DFT results

ZrMg6Y (P4/mmm) / r2SCAN / convex hull distance ΔE_hull: 21 meV atom⁻¹ / E_coh per atom: 2.55 eV per atom / density of states at the Fermi level: 0.24 per eV per atom / unrenormalized Sommerfeld coefficient γ0: 4.56 mJ/(mol K²) / crystal density: 2.86 g/cc
Ti3Mn2Pt (P4/mmm) / r2SCAN / E_coh per atom: 4.83 eV per atom / density of states at the Fermi level: 0.27 per eV per atom / unrenormalized Sommerfeld coefficient γ0: 3.78 mJ/(mol K²) / crystal density: 8.97 g/cc / heat of formation with spin-orbit effects included: -0.460 eV per atom
AuY4TeSe2 (P2/m) / r2SCAN+rVV10 / convex hull distance ΔE_hull: 50 meV atom⁻¹ / E_coh per atom: 5.27 eV per atom / density of states at the Fermi level: 0.51 per eV per atom / unrenormalized Sommerfeld coefficient γ0: 9.68 mJ/(mol K²) / crystal density: 6.79 g/cc / heat of formation with spin-orbit effects included: -1.644 eV per atom
V3Se2 (I4/mmm), same cell size and shape as V3Te2 / PBEsol+DMFT / Sommerfeld coefficient γ: 10.990 mJ/(mol K²)
amorphous Ni60Hf31Ta9 / r2SCAN (remark: a learned potential made the glass; some cells are partly ordered) / phonon entropy Sph (T = 300 K): 4.38 k_B per atom / zero-point vibrational energy: 28.5 meV atom⁻¹
Sn3Ag2Ba (P6/mmm) / r2SCAN / convex hull distance ΔE_hull: 80 meV atom⁻¹ / E_coh per atom: 3.21 eV per atom / density of states at the Fermi level: 0.40 per eV per atom / unrenormalized Sommerfeld coefficient γ0: 5.64 mJ/(mol K²) / crystal density: 7.26 g/cc / heat of formation with spin-orbit effects included: -0.286 eV per atom
cobalt dioxide (CoO2) (Pa-3) / r2SCAN, harmonic / r2SCAN ratio of the top to the bottom of the first phonon gap (1 if gapless): 1.03 / r2SCAN-calculated energy of zero-point motion: 87.2 meV atom⁻¹ / DFT (r2SCAN) vibrational entropy at T = 298 K: 34.2 J/(mol K) / r2SCAN harmonic volumetric specific heat at 298 K: 3.48 MJ/(m³·K)
RuCaSb2 (P4/nmm) / r2SCAN / convex hull distance ΔE_hull: 73 meV atom⁻¹ / E_coh per atom: 3.96 eV per atom / density of states at the Fermi level: 0.43 per eV per atom / unrenormalized Sommerfeld coefficient γ0: 4.04 mJ/(mol K²) / crystal density: 6.55 g/cc / heat of formation with spin-orbit effects included: -0.590 eV per atom